First-principles data

Compound & Space group & Theory & Computed E$_g$^SOC [eV] \\
\hline
RbNpMoO$_6$ & C2/m, monoclinic & r2SCAN & 0.00 \\